Computed values

Within r2SCAN, the (10-10) surface of GdHg3 (P63/mmc) is found to have a γ_surf of 0.61 J/m2.

Within r2SCAN, the (101) RhFeTa₄ surface (P4/mcc) (t_film = 5.9 Å) is found to have a γ_surf of 2.80 J/m2.